Calculated properties

WO₃ (001) with a Cu (111) overlayer; r2SCAN+rVV10 with HSE06 band edges; electron barrier: 0.21 eV
ZrSi2-type HfGe₂ (010) on an orthorhombic La₂TiO₅ (001) substrate; r2SCAN+rVV10 with HSE06 band edges (remark: this method failed a lab check: a barrier's change between two metals on one substrate); electron barrier: 0.95 eV; hole barrier: 4.14 eV